r2SCAN+rVV10 shifted to the HSE06 gap gives monoclinic CsLiZrSe3 (P21/m, No. 11) a refractive index extrapolated to infinite wavelength of 2.47, an optical dielectric constant of 6.10, a refractive index at 589 nm of 2.99, a birefringence in the long-wavelength limit of 0.278, a Δn(589 nm) of 0.944 and a direct absorption onset at α = 1 μm⁻¹ of 2.02 eV.

r2SCAN+rVV10 shifted to the HSE06 gap gives triclinic C28H28N2O8 (P-1, No. 2) a refractive index extrapolated to infinite wavelength of 1.73, an optical dielectric constant of 3.01, a refractive index at 589 nm of 1.79, a birefringence in the long-wavelength limit of 0.350, a Δn(589 nm) of 0.416 and an Abbe's number of 18.

r2SCAN shifted to the HSE06 gap gives hexagonal Cs3Ba4(CO3)3F5 (P63mc, No. 186) a refractive index extrapolated to infinite wavelength of 1.60, an optical dielectric constant of 2.57, a refractive index at 589 nm of 1.62, a birefringence in the long-wavelength limit of 0.028, a Δn(589 nm) of 0.030 and an Abbe's number of 69.

r2SCAN+rVV10 shifted to the HSE06 gap predicts that monoclinic C8H4K2O4 (potassium terephthalate) (P21/c, No. 14) has a refractive index extrapolated to infinite wavelength of 1.72, an optical dielectric constant of 2.96, a refractive index at 589 nm of 1.76, a birefringence in the long-wavelength limit of 0.281, a Δn(589 nm) of 0.316 and an Abbe's number of 24.

r2SCAN shifted to the HSE06 gap predicts that LiCuGeF6 (P-31c) has a refractive index extrapolated to infinite wavelength of 1.53, an optical dielectric constant of 2.36, a refractive index at 589 nm of 1.57, a birefringence in the long-wavelength limit of 0.006, a Δn(589 nm) of 0.011 and a direct absorption onset at α = 1 μm⁻¹ of 2.82 eV.

r2SCAN+U+rVV10 shifted to the HSE06 gap predicts that triclinic Tl2LaMnBr8 (P-1, No. 2) has a refractive index extrapolated to infinite wavelength of 2.36, an optical dielectric constant of 5.59, a refractive index at 589 nm of 1.97, a birefringence in the long-wavelength limit of 0.469, a Δn(589 nm) of 0.131 and a direct absorption onset at α = 1 μm⁻¹ of 0.99 eV.

r2SCAN shifted to the HSE06 gap gives monoclinic PrTmS3 (P21/m, No. 11) a refractive index extrapolated to infinite wavelength of 2.57, an optical dielectric constant of 6.62, a refractive index at 589 nm of 2.77, a birefringence in the long-wavelength limit of 0.020, a Δn(589 nm) of 0.035 and a direct absorption onset at α = 1 μm⁻¹ of 2.26 eV.

r2SCAN shifted to the HSE06 gap predicts that trigonal TlCaIO6 (P-31c, No. 163) has a refractive index extrapolated to infinite wavelength of 1.91, an optical dielectric constant of 3.66, a refractive index at 589 nm of 1.95, a birefringence in the long-wavelength limit of 0.096, a Δn(589 nm) of 0.101 and an Abbe's number of 29.